{"formula": "double perovskite IrNd2NaO6", "xc": "DFT-r2SCAN", "F_vib(50 K) [meV/atom]": 59, "F_vib(100 K) [meV/atom]": 57, "F_vib(200 K) [meV/atom]": 46, "F_vib(298 K) [meV/atom]": 27, "F_vib(600 K) [meV/atom]": -68, "F_vib(1000 K) [meV/atom]": -251}